TlGa11As12 (P3m1) | r²SCAN | unit-cell volume (24 atoms) 559.7 Å³
CoHfPd2Si4 (Pm) | PET-OMat-S (machine-learned potential) (remark: doubtful: it relaxed to a cell whose proportions differ from the given one's by over 8%) | volume of the conventional unit cell 119.1 Å³ | number of formula units Z 1
BaHf2O6Sr (R3) | MS0 | cell volume V (hexagonal axes) 460.8 Å³ | number of atoms in the cell 30
CaInRh (Pnma) | vdW-DF-cx | unit cell volume 258.4 Å³ | number of atoms in the cell 12 | volume per atom 21.54 Å³
Cu3Hf5In3Pt2Sn2 (Cm) | r2SCAN+rVV10 | cell volume (Z = 2) 602.1 Å³
CuNi12RbSb2Zn9 (P4/nmm) | r²SCAN | unit-cell volume (Z = 2) 709.5 Å³
CoMn3 (Pmmn) | PET-OMat-S (machine-learned potential) | unit cell volume 84.26 Å³ | number of atoms in the cell 8
magnesium iron hexahydride (Mg2FeH6) (Fm-3m) | r²SCAN | volume of the unit cell 255.5 Å³ | number of formula units Z 4 | volume per atom 7.096 Å³
Ge2SiSn (P-4m2) | GGA-PBEsol | volume of the unit cell 100.7 Å³ | number of atoms in the cell 4
wurtzite indium(III) antimonide | DFT-LDA | unit cell volume 132.6 Å³ | number of formula units Z 2 | volume per atom 33.14 Å³
HfMo2V8W (P3m1) | PET-OMat-S (machine-learned potential) | volume of the conventional unit cell (12 atoms) 177.5 Å³
tin(IV) sulfide (SnS2) (I-42d) | MACE-MPA-0+D3(BJ) (machine-learned potential) | volume of the conventional unit cell 314.2 Å³ | number of atoms in the cell 12
hcp zinc | PET-OMAD-S (machine-learned potential) | volume of the conventional unit cell 28.32 Å³ | number of atoms in the cell 2
GeI3 (R-3) | MACE-MPA-0+D3(BJ) (machine-learned potential) | volume of the unit cell (hexagonal axes, Z = 6) 988.6 Å³
NbNiPtRh (I-4m2) | r²SCAN | volume of the conventional unit cell (Z = 2) 113.6 Å³ | volume per atom 14.20 Å³
As6NPSn4Zn4 (P1) | GGA-PBEsol | unit cell volume 366.5 Å³ | number of formula units Z 1
Ru5Si3 (Cm) | r²SCAN | unit cell volume (32 atoms) 421.1 Å³
indium(III) phosphide (InP) | GGA-PBEsol | conventional cell volume (Z = 4) 202.6 Å³
SbTe3 (R-3m) | vdW-DF3-opt2 | cell volume V (hexagonal axes, Z = 6) 769.4 Å³
CdHg2S3 (Cc) | HSE | volume of the conventional unit cell 619.4 Å³ | number of formula units Z 4 | volume per atom 25.81 Å³
Dy9Sb5O5 (P4/n) | r²SCAN | unit cell volume 852.3 Å³ | number of formula units Z 2
AlHfRe3Sc (P-3m1) | r²SCAN | cell volume (12 atoms) 203.5 Å³
AgPd2Pt (R3m) | r²SCAN | cell volume (hexagonal axes, 12 atoms) 186.1 Å³
F8Hg2LiSr (P-1) | r²SCAN | cell volume V 171.5 Å³ | number of atoms in the cell 12
Cu2SiSe3 (Cc) | PET-OMAD-S (machine-learned potential) | unit cell volume 486.1 Å³ | number of formula units Z 4
MgSe2Zn (P3m1) | PET-OMat-S (machine-learned potential) | unit cell volume 101.3 Å³ | number of formula units Z 1
As3B2In2P (Fmm2) | GGA-PBE | volume of the conventional unit cell (Z = 4) 643.9 Å³
AsCa3Hg3P2 (P-6) | GGA-PBEsol | conventional cell volume 201.9 Å³ | number of formula units Z 1 | volume per atom 22.43 Å³
AtNSr2 (R-3m) | r2SCAN+rVV10 | cell volume V (hexagonal axes, Z = 3) 331.8 Å³
AuCuY (I4mm) | HSE | unit-cell volume (6 atoms) 117.4 Å³
HgMg2S3TeZn (Cm) | vdW-DF2 | unit cell volume 432.1 Å³ | number of formula units Z 2 | volume per atom 27.01 Å³
Br2ICl (C2/m) | rev-vdW-DF2 | unit cell volume (Z = 4) 512.6 Å³